Calculated properties

PBEsol predicts that stannite CuZn₂InS₄ (space group I-42m, tetragonal) (+0.8% uniaxial strain along [110]) has a lowest zone-center optical phonon frequency (negative if imaginary) of 81.40 cm^-1. r²SCAN+rVV10 gives ZnMnGa₄Se₈ (space group C2, monoclinic) a Mn quadrupolar coupling constant C_Q (absolute value) of 4.27 MHz and a highest Mn NQR frequency of 1.22 MHz. r²SCAN+U gives the (001) facet of orthorhombic SmVO₃ (outermost layer 2 O, subsurface O) (remark: 4f levels left out) a directionally averaged tensile surface stress of 1.0 N/m. HSE06 gives Ag2As2O7 (space group Fd-3m) a theoretical E_g^dir of 0.97 eV. PET-MAD-S 1.6 (machine-learned potential) predicts that Cd₆STe₅ (space group P3m1, trigonal) has an elastic stiffness coefficient c44 of 7.80 GPa, a Hill-averaged Poisson ratio of 0.387, a polycrystalline P-wave velocity of 3.070 km/s, a v_t (polycrystal) of 1.321 km/s and a Debye temperature from elastic constants of 137.9 K. PBEsol gives Ga_Ge in La₅Rh₂Ge (space group Fmmm, orthorhombic) (1 in 4) a substitution energy E_sub of 0.75 eV. r²SCAN with spin–orbit coupling gives Cu₂HfSeS₂ (space group C2/m, monoclinic) (remark: The undoped crystal's own electrons and holes change the coefficient by 10 μV/K or more up to 10¹⁹ per cm³ at 900 K, and the second set's often at heavier doping and lower temperature too. Those values hang on the gap, and on giving electrons and holes the same relaxation time. r2SCAN usually makes a gap too narrow) an undoped Seebeck coefficient along the best-conducting direction at 600 K of -230 μV K⁻¹, an undoped Seebeck coefficient along the best-conducting direction at 900 K of -239 μV K⁻¹ and a Seebeck coeff. (intrinsic, 2nd most conductive direction, 600 K) of -170 μV K⁻¹. HSE06 with spin–orbit coupling gives Nb₃S₅ (space group P1, triclinic) an intrinsic thermopower along the third most conductive direction at 300 K of -45 μV K⁻¹, an intrinsic thermopower along the third most conductive direction at 600 K of 11 μV K⁻¹ and an intrinsic thermopower along the third most conductive direction at 900 K of 47 μV K⁻¹. r²SCAN+rVV10 predicts that C₃₈H₃₃Si₂₉ glass (2.379 g/cc) (remark: a learned potential made the glass; this method failed its lab check; its conductivities tend to be low) has a k_AF (T = 300 K) of 1.02 W m-1 K-1 and a D_th at 300 K of 0.500 mm²/s. r2SCAN predicts that BeCdHg3S5 (space group R3m) has a lowest zone-center optical phonon frequency (negative if imaginary) of 16.01 cm^-1. r2SCAN gives Ru₂WAl (space group Fm-3m, cubic) an absolute local spin moment on Ru including SOC of 0.21 μ_B and a total m_s (with SOC) of 0.45 μB per formula unit. r2SCAN gives Zn₂MnSe₃ (space group Cc, monoclinic) a Néel temperature of 32 K, a T_MFA of 164 K, a Curie-Weiss temperature θ_CW of -175 K, a spin-wave bandwidth of 18 meV and a maximum magnon velocity of 9.6 km/s. r2SCAN predicts that MgIrIn (space group P42/mmc) has a C11 of 206 GPa, a C12 of 45.5 GPa, a C13 of 62.7 GPa, a C33 of 264 GPa, a C44 of 54.8 GPa and a C66 of 31.0 GPa. r²SCAN+rVV10 shifted to the HSE06 gap gives CsBaAsSe₄ (space group P2₁/m, monoclinic) a theoretical absorption onset energy minus bandgap of 0.19 eV, an E_onset (direct absorption, α = 10/μm) of 2.77 eV, an optical absorption coefficient for vertical transitions at a wavelength of 589 nm of 4.5 per μm and a theoretical maximum power conversion efficiency of a 0.5 μm thick solar cell from direct absorption of 22.0 %. r2SCAN predicts that Hf₂ZrP (space group Cmcm, orthorhombic) has a CIELAB lightness of 77, a CIELAB red-green coordinate a* of 1, a b* coordinate in CIELAB colour space of 5 and a C* (CIELAB color) of 5. r2SCAN predicts that Hf₄GaGe (space group I422, tetragonal) has a DOS within ~0.4 eV of E_F of 0.681 states/eV per atom and an ω_max(Γ) of the simulation cell of 234.7 cm^-1.